[DFT-r2SCAN] indium(II) oxide (InO) (I4/mmm): unit cell volume (Z = 4) = 145.7 Å³
[DFT-HSE06] CsRb2InCl4 (cesium rubidium indium chloride) (P2/m): unit cell volume = 302.3 Å³, number of formula units Z = 1
[DFT-r2SCAN] scandium orthoborate (ScBO3) (Cmcm): unit cell volume (Z = 12) = 569.4 Å³
[EAM (force field)] intermetallic Fe3Ni (Cmmm): unit cell volume (8 atoms) = 93.28 Å³
[DFT-PBEsol] intermetallic ScTiIn (Cmcm): unit cell volume (Z = 4) = 242.0 Å³
[r2SCAN+rVV10] Be4SO3 (Amm2): unit cell volume = 141.4 Å³, number of formula units Z = 2
[r2SCAN+rVV10] AgSrO2 (silver strontium oxide) (P4/mmm): unit cell volume = 58.36 Å³, number of formula units Z = 1
[DFT-PBEsol] La4SOSe4 (Amm2): unit cell volume (20 atoms) = 510.1 Å³
[DFT-r2SCAN] intermetallic UPd2Al3 (P6/mmm): unit cell volume = 106.0 Å³, number of atoms in the cell = 6, volume per atom = 17.67 Å³
[DFT (LDA)] c-boron monoarsenide: unit cell volume = 105.9 Å³, number of atoms in the cell = 8
[r2SCAN+D3(BJ)] CH5NO2 (Pc) (remark: doubtful: two programs disagree under rVV10): unit cell volume = 151.9 Å³, number of formula units Z = 2, volume per atom = 8.437 Å³
[DFT-HSE06] AgCdAlTe3 (silver cadmium aluminum telluride) (C222_1): unit cell volume = 773.8 Å³, number of formula units Z = 4
[DFT-r2SCAN] Li2Y2MgHfZr3N8 (P1): unit cell volume (Z = 1) = 225.6 Å³
[vdW-DF2] Rb2Ra2O3 (rubidium radium oxide) (C2/m): unit cell volume (Z = 2) = 407.9 Å³
[vdW-DF2] intermetallic Sr2Pt3Sn (R-3m): unit cell volume (hexagonal axes, 18 atoms) = 433.5 Å³
[DFT-r2SCAN] MgTiO3 (Ibca): unit cell volume = 824.8 Å³, number of formula units Z = 16